First-principles data

Within r2SCAN with HSE06 band edges, magnesium replacing scandium (Mg(Sc)) in ScTiSbO6 in P-31c, trigonal is found to have a PL FWHM (300 K, electron capture, initial charge 0) of 0.71 eV.
Germanium replacing zirconium (Ge(Zr)) in polar orthorhombic ZrO2 was studied in r2SCAN with HSE06 band edges, where its emission linewidth at 300 K for hole capture by the -2 charge state equals 0.70 eV.
Yttrium replacing calcium (Y(Ca)) in chromatite (CaCrO4) was studied in r2SCAN with HSE06 band edges (remark: further charges may be stable; Its formation energy is below zero at every Fermi level, so either the crystal takes up this defect in bulk, or a competing phase that would limit it isn't listed), where its emission linewidth at 300 K for hole capture by the 0 charge state equals 0.62 eV.
Within r2SCAN with HSE06 band edges, N on O's site in Hf7TiO16 in P1 (site 1a at 0.88 0.13 0.76) (remark: further charges may be stable) is found to have a PL FWHM (300 K, electron capture, initial charge 0) of 0.68 eV.
Potassium replacing barium (K(Ba)) in BaSi7N10 in Pc, monoclinic was studied in r2SCAN with HSE06 band edges (remark: further charges may be stable), where its PL FWHM (300 K, electron capture, initial charge 0) equals 0.67 eV.
Within r2SCAN with HSE06 band edges, Sn on Bi's site in Ba2BiSbO6 in R-3 is found to have an emission linewidth at 300 K for hole capture by the -1 charge state of 0.57 eV.
Indium replacing cadmium (In(Cd)) in Cu2CdSiSe3S in Cm, monoclinic was studied in r2SCAN with HSE06 band edges, where its emission linewidth at 300 K for hole capture by the 0 charge state equals 0.36 eV.
Antimony replacing tin (Sb(Sn)) in BaZnSnS4 in Fdd2, orthorhombic (Wyckoff 16b, (x, y, z) = (0.11, 0.38, 0.75)) was studied in r2SCAN+rVV10 with HSE06 band edges, where its emission linewidth at 300 K for hole capture by the 0 charge state equals 0.47 eV.
A vacancy on the oxygen sublattice (v(O)) in dreyerite (BiVO4) was studied in r2SCAN with HSE06 band edges (remark: further charges may be stable), where its emission linewidth at 300 K for hole capture by the +1 charge state equals 0.69 eV.
Within r2SCAN with HSE06 band edges, Ca on Sc's site in CaSc2O4 in Cmcm (remark: further charges may be stable) is found to have a PL FWHM (300 K, electron capture, initial charge 0) of 0.63 eV.
Lanthanum replacing calcium (La(Ca)) in gittinsite (CaZrSi2O7) was studied in r2SCAN with HSE06 band edges (remark: further charges may be stable), where its emission linewidth at 300 K for hole capture by the 0 charge state equals 0.76 eV.
A vacancy on the sulfur sublattice (V(S)) in Au3SbS3 in R3c, rhombohedral was studied in r2SCAN with HSE06 band edges (remark: further charges may be stable), where its PL FWHM (300 K, electron capture, initial charge +2) equals 0.28 eV.
Within r2SCAN with HSE06 band edges, a vacancy on the magnesium sublattice (V(Mg)) in Mg2AsN3 in Cmc2_1, orthorhombic (remark: further charges may be stable) is found to have a PL FWHM (300 K, electron capture, initial charge -1) of 0.60 eV.
Within r2SCAN with HSE06 band edges, interstitial nitrogen (N(i)) in Sr2ZnN2 in I4/mmm, tetragonal is found to have a PL FWHM (300 K, electron capture, initial charge +1) of 0.44 eV.
Li on Mg's site in Mg2CdS3 in Fdd2 (site 8a at 0 0 0.5) was studied in r2SCAN with HSE06 band edges, where its PL FWHM (300 K, electron capture, initial charge 0) equals 0.50 eV.
Within r2SCAN+rVV10 with HSE06 band edges, fluorine replacing selenium (F(Se)) in Cd2ZnSe2S in Cmc2_1, orthorhombic is found to have an emission linewidth at 300 K for hole capture by the -1 charge state of 0.46 eV.
Aluminum replacing germanium (Al(Ge)) in β-GeS2 in P2_1/c, monoclinic (Wyck. 4e, frac. coords [0.17, 0.69, 0.78]) was studied in r2SCAN+rVV10 with HSE06 band edges, where its PL FWHM (300 K, electron capture, initial charge 0) equals 0.36 eV.
Within r2SCAN with HSE06 band edges, V on La's site in La4Si2O7Se3 in I41/amd (site 16h at 0 0.01 0.33) is found to have a PL FWHM (300 K, electron capture, initial charge 0) of 0.48 eV.
Within r2SCAN+rVV10 with HSE06 band edges, a vacancy on the sulfur sublattice (V(S)) in MgCd4S5 in I-4, tetragonal (Wyckoff 2c, x = 0, y = 0.5, z = 0.25) is found to have an emission linewidth at 300 K for hole capture by the +1 charge state of 0.57 eV.
Lithium replacing magnesium (Li(Mg)) in Mg3ZnS4 in P-43m, cubic was studied in r2SCAN with HSE06 band edges, where its PL FWHM (300 K, electron capture, initial charge 0) equals 0.51 eV.
A vacancy on the chlorine sublattice (V(Cl)) in Suzuki-type Na6CdCl8 (Wyck. 24e, frac. coords [0.24, 0, 0]) was studied in r2SCAN with HSE06 band edges (remark: further charges may be stable), where its emission linewidth at 300 K for hole capture by the -1 charge state equals 0.71 eV.
Antimony replacing tellurium (Sb(Te)) in CaTiTeO6 in P312, trigonal was studied in r2SCAN with HSE06 band edges (remark: further charges may be stable), where its PL FWHM (300 K, electron capture, initial charge 0) equals 0.71 eV.
Within r2SCAN with HSE06 band edges, copper replacing magnesium (Cu(Mg)) in MgSeO4 in Cmcm, orthorhombic is found to have an emission linewidth at 300 K for hole capture by the -1 charge state of 0.56 eV.
Within r2SCAN with HSE06 band edges, nitrogen replacing oxygen (N(O)) in RbDyO2 in R-3m, rhombohedral is found to have a PL FWHM (300 K, electron capture, initial charge 0) of 0.57 eV.